Computed values

## HfZrRh4Zn2 (P4/mmm)
DFT (r2SCAN) results
unscreened intraband plasma energy: 2.98 eV
lowest plasmon excitation energy: 14.81 eV
−ε′/ε″ (633 nm): 0.38
solar energy absorption of an opaque layer: 44 %
visible transmittance T_vis at a film thickness of 10 nm: 40 %
spectral extent of optical hyperbolicity: 0.00 eV

## rhombohedral RbLaSe2 (10-14) covered by tetragonal Cu2HgGeS4 (110)
r²SCAN+rVV10 with HSE06 band edges results
valence band discontinuity ΔE_v (positive if higher in Cu2HgGeS4): 0.284 eV
conduction band discontinuity ΔE_c (positive if higher in Cu2HgGeS4): -1.50 eV

## CoCrFe16Mg6NO31 (P1, #1)
hybrid DFT (HSE06) results
calculated E_g^dir: 2.16 eV

## AlO4V2 (I4_1/amd, #141)
r²SCAN+U results
largest altermagnetic band splitting: 0.32 eV
average altermagnetic spin splitting: 0.068 eV